| formula | space group | functional | L* value | a* value | b* value | chroma in the CIE L*a*b* colour space |
|---|---|---|---|---|---|---|
| trigonal TiVC | P3m1, no. 156 | DFT-r2SCAN | 76 | 1 | 3 | 3 |
| tetragonal Sc2AsO2 | I4/mmm, no. 139 | DFT-r2SCAN | 59 | 46 | 10 | 47 |
| Sr2PdSb2 | C2/m | r²SCAN+rVV10 | 69 | 4 | -1 | 4 |
| monoclinic Sc6CSe5 | C2/m, no. 12 | DFT-r2SCAN | 50 | 9 | -8 | 12 |
| Mg2HfTiRh4 | P4/mmm | DFT-r2SCAN | 70 | 7 | -9 | 11 |
| tetragonal Pt2CuSn | P4/mmm, no. 123 | DFT-r2SCAN | 78 | 0.00 | 3 | 3 |
| SrPd6As4 | P-6m2 | DFT-r2SCAN | 75 | 5 | 8 | 9 |
| hexagonal SrRh6Ge4 | P-6m2, no. 187 | DFT-r2SCAN | 78 | 2 | 4 | 4 |
| tetragonal HfNbAl6 | P4/mmm, no. 123 | DFT-r2SCAN | 77 | -1 | -3 | 3 |
| cubic ScPdCuAl | F-43m, no. 216 | DFT-r2SCAN | 75 | 13 | 20 | 24 |
| TiNbP | Pnma | DFT-r2SCAN | 79 | -1 | 5 | 5 |
| Sc5Au2Sb | I4/mcm | DFT-r2SCAN | 73 | 1 | 11 | 11 |
| VRuRhZn | F-43m | DFT-r2SCAN | 85 | 0.00 | -4 | 4 |
| ZrNi3Ga2 | P63/mmc | DFT-r2SCAN | 75 | 1 | 2 | 3 |
| cubic Ca4IrGa12 | Im-3m, no. 229 | DFT-r2SCAN | 83 | 1 | 0.00 | 1 |
| Y6Bi5Se | C2/m | r²SCAN+rVV10 | 70 | -1 | 1 | 1 |
| orthorhombic Hf3Cu8 | Pnma, no. 62 | DFT-r2SCAN | 80 | 2 | 4 | 4 |
| Ta4RhSi | P4/mcc | DFT-r2SCAN | 78 | 2 | -1 | 2 |
| tetragonal Ba2MgZn3Sn4 | P-4m2, no. 115 | DFT-r2SCAN | 78 | -1 | -5 | 5 |
| tetragonal ZrPd7Ga2 | I4/mmm, no. 139 | DFT-r2SCAN | 82 | -1 | 2 | 3 |
| γ-Cu3Sn | - | DFT-r2SCAN | 82 | -3 | -1 | 3 |
| tetragonal Pd5AgZn4 | P4/mmm, no. 123 | DFT-r2SCAN | 81 | 3 | 7 | 8 |
| HfCu4Si2 | P42/mnm | DFT-r2SCAN | 74 | 1 | 1 | 1 |
| cubic URh3B | Pm-3m, no. 221 | DFT-r2SCAN | 75 | 5 | -3 | 5 |